calcium fluoride (CaF2) (P4_2/mnm) was studied in DFT (r2SCAN), where its EFG tensor eigenvalue Vzz for Ca equals 2.60 ×10²¹ V/m², its Ca-site field-gradient asymmetry parameter equals 0.42, its absolute value of the nuclear quadrupole coupling constant of calcium equals 2.56 MHz, its highest NQR transition frequency for Ca equals 0.540 MHz, its EFG tensor eigenvalue Vzz for F equals -1.55 ×10²¹ V/m² and its F-site field-gradient asymmetry parameter equals 0.06.